First-principles data

We ran r²SCAN on tetragonal C$_2$LaLiN$_4$ [I4/mcm] and found that its total magnetic moment is 0.00 μB/formula unit.
We ran r2SCAN+rVV10 on yellow-phase RbSnI3 [Pnma] and found that its total spin moment is 0.00 μB/formula unit.
We ran r2SCAN-L on trigonal AuNi$_2$ [P$\bar{3}$m1] (remark: another spin order may be lower) and found that its net magnetisation is 1.27 μB per formula unit.
When hexagonal BCl$_3$ [P6$_3$/m] is calculated with r²SCAN, the magnetic moment per formula unit is 0.00 μB.